compound	symmetry	theory	calculated band gap [eV]
cubic VMgTl2F6	Fm-3m	HSE06	2.77
rhombohedral Ba2Li2Se3	R-3m	r2SCAN+rVV10	2.65